Formula & Space group & Method & Remark & Result \\
\hline
silver bismuth oxide Ag5Bi3O12 & R-3, #148 & r²SCAN & - & volume of the unit cell (hexagonal axes, Z = 3) 810.0 Å³; volume per atom 13.50 Å³ \\
lutetium scandium nitride LuScN2 & P3m1, #156 & GGA-PBEsol & - & cell volume (Z = 3) 144.7 Å³ \\
NaAgP4Bi2Se12 & P1, #1 & GGA-PBE & - & unit cell volume 563.4 Å³; number of atoms in the cell 20 \\
indium aluminum arsenide In3AlAs4 & Pmm2, #25 & PBEsol+D3(BJ) & - & volume of the unit cell 207.1 Å³; number of formula units Z 1; volume per atom 25.89 Å³ \\
scandium hafnium nitride ScHfN2 & P6_3/mmc, #194 & GGA-PBEsol & - & unit-cell volume 90.68 Å³; number of formula units Z 2 \\
elemental iron (Fe) & Im-3m, #229 & GGA-PBE & - & unit cell volume 22.91 Å³; number of atoms in the cell 2; volume per atom 11.45 Å³ \\
barium calcium oxide Ba2Ca3O5 & P2_1/m, #11 & r²SCAN & - & unit cell volume 1339 Å³; number of formula units Z 8 \\
Y5Pd2Te2 & Cmce & GGA-PBEsol & - & cell volume 913.7 Å³; number of formula units Z 4 \\
Al4Ga2N3P3 & Cm & rVV10 & - & unit cell volume (Z = 2) 378.9 Å³; volume per atom 15.79 Å³ \\
intermetallic AgCu2Pb & F-43m, #216 & PET-MAD-S 1.6 (machine-learned potential) & - & unit cell volume (16 atoms) 270.8 Å³ \\
Zr3SnO8 & P-43m & GGA-PBEsol & - & unit cell volume 133.4 Å³; number of atoms in the cell 12; volume per atom 11.11 Å³ \\
stannic selenide (SnSe2) & I-42d, #122 & GGA-PBEsol & doubtful: it relaxed to a cell whose proportions differ from the given one's by over 8% & cell volume 361.9 Å³; number of atoms in the cell 12 \\
Re4S2Se5Te & P3m1 & rev-vdW-DF2 & - & conventional cell volume 239.6 Å³; number of formula units Z 1 \\
RbKNaAuF6 & F-43m, #216 & LAK & - & cell volume 635.9 Å³; number of atoms in the cell 40 \\
BaThAsTe & R3m, #160 & r2SCAN+rVV10 & - & unit cell volume (hexagonal axes) 403.1 Å³; number of atoms in the cell 12; volume per atom 33.59 Å³ \\
orthorhombic cesium sulphate & - & BEEF-vdW & - & unit-cell volume 618.8 Å³; number of atoms in the cell 28; volume per atom 22.10 Å³ \\
LiScNiPb & F-43m & r²SCAN & - & unit-cell volume (Z = 4) 260.0 Å³; volume per atom 16.25 Å³ \\
lead tin selenide Pb4SnSe5 & Immm, #71 & PET-OMat-S (machine-learned potential) & - & volume of the conventional unit cell 591.9 Å³; number of atoms in the cell 20 \\
Ta2Rh & I4/mcm & PET-OMAD-S (machine-learned potential) & - & unit-cell volume (Z = 4) 199.7 Å³; volume per atom 16.64 Å³ \\
Na2GeS3 & P2_1/c, #14 & r2SCAN+rVV10 & - & unit cell volume 546.5 Å³; number of atoms in the cell 24; volume per atom 22.77 Å³ \\
scandium aluminum vanadium oxide Sc2AlVO6 & R3, #146 & r2SCAN+U & - & volume of the conventional unit cell (hexagonal axes, Z = 3) 310.2 Å³; volume per atom 10.34 Å³ \\
TaNO & I4_1md, #109 & BEEF-vdW & - & volume of the unit cell 161.4 Å³; number of atoms in the cell 12 \\
cobalt zinc boride Co11Zn6B6 & Pmmm, #47 & GGA-PBE & - & cell volume V 230.5 Å³; number of formula units Z 1 \\
indium gallium sulfide InGaS2 & C2/c, #15 & r²SCAN & - & volume of the conventional unit cell 396.5 Å³; number of formula units Z 4 \\